non-crystalline B<sub>14.6</sub>Si<sub>13.8</sub>Al<sub>13.3</sub>O<sub>36.2</sub>N<sub>22.2</sub>
functional: r2SCAN+rVV10
remark: a learned potential made the glass
density (d): 2.572 g/cm³
elastic modulus (E): 115.735 GPa
cation coordination number (mean): 3.762
average bond length: 1.668 Å
formation energy E<sub>f</sub>: -2.118 eV atom⁻¹

La<sub>2</sub>SrGeN [P4/mmm, No. 123]
functional: r2SCAN+rVV10
nearest-neighbour La–N distance: 2.50 Å
nearest-neighbour Sr–N distance: 2.55 Å
nearest-neighbour Sr–Ge distance: 3.54 Å